Computed values

compound  space group  system  expt.  theory  remark  result
GdNSnYb2  P4/mmm  -  -  r2SCAN  -  calculated density 9.53 g/cc; energy relative to competing phases -25 meV/atom; cohesive energy per atom 4.44 eV/atom; D(E_F) 0.82 per eV per atom
Mg2NbO6Y  Cc  -  -  r²SCAN+rVV10  doubtful  CBM effective mass 4.49 m0
Ca2PoI2  R-3m  temperature: 300, bands: hse06, carriers: holes, doping: 19  -  phonons at Γ and the response to a field (r²SCAN+rVV10)  -  total (electronic + ionic) dielectric constant passed to AMSET 7.3; effective polar-optical-phonon (POP) energy 26 meV
ordered Na0.5Li0.5LuO2  Pmma  compare: mixture  -  BEEF-vdW  -  energy of formation ΔE_f at the BEEF-vdW level -2.877 eV/atom; standard deviation σ_BEEF of the formation energy E_f 0.291 eV/atom; spread in the energy relative to the mixture of competing phases 15 meV/atom; fraction of ensemble samples in which its formation from the competing phases is energetically favourable 4 %
NaLi2Zn3Sb3  P3m1  -  -  r2SCAN  -  E_form -0.42 eV/atom
LiMo3Se3  P63/m  -  -  r²SCAN+rVV10  -  calculated density 5.82 g/cc; cohesive energy per atom 4.63 eV/atom
nickel phosphorus trisulfide (NiPS3)  C2/m  2D form, 1-layer slab  -  PBE+D3(BJ)  not the ground state  cleaving energy 0.37 J m-2
H4K2Pd  I4/mmm  -  -  DD-r²SCANH with spin-orbit coupling  -  calculated energy band gap 5.67 eV
MoSSe  P6_3mc  -  -  PBE+D3(BJ)  -  c33 68.02 GPa; c44 22.41 GPa; polycrystalline Poisson's ratio ν (Hill average) 0.204
PtGeSe  Pca21  -  -  HSE06  -  E_form -0.67 eV/atom
α-tantalum hemicarbide  P-3m1  -  -  PBE  without LO-TO splitting  maximum zone-center phonon frequency (no LO-TO splitting) 649 cm⁻¹
triiron silicide (Fe3Si)  Pm-3m  transition: Curie  Fe3Si (Mn3Si type, Fm-3m): Curie temperature = 823 K  PBE linear response, Monte Carlo  -  Curie temperature from linear-response exchange parameters 777 K